First-principles data

Compound; Space group; Functional; Thermoelastic relaxation strength at 300 K (HSE06) [parts per thousand]
monoclinic GeSi2N4; #11; derived from first-order quasi-harmonic phonons in HSE06 (with r2SCAN's k-mesh correction); 0.36